Simulation summary

Calculations on Sr₃MnNb₂O₉ in P3̄m1, #164 with r²SCAN+U yield a ⟨q_Bader⟩(Sr) of 1.65 e, a ⟨q_Bader⟩(Mn) of 1.57 e, a ⟨q_Bader⟩(Nb) of 2.83 e and a ⟨q_Bader⟩(O) of -1.35 e.
Calculations on L12 PaIr₃ with DFT-r2SCAN yield a λ at the reflectance dip of 410 nm and a reflectivity at the dip of 44 %.
With r²SCAN+rVV10, we obtain for rock-salt SrSe in Fm3̄m, #225 a minimum strontium–selenium bond distance d_min of 3.12 angstrom.
With DFT-r2SCAN, we obtain for Ba₃Y₂O₅Br₂ in I4/mmm, #139 a n(Ba 5p) per atom summed over filled states of 5.9, an occupied Ba 5p band center relative to the valence band maximum of -11.20 eV, a n(Y 4d) per atom summed over filled states of 1.4, an occupied Y 4d band center relative to the valence band maximum of -1.78 eV, a n(O 2p) per atom summed over filled states of 5.1 and an occupied O 2p band center relative to the valence band maximum of -1.15 eV.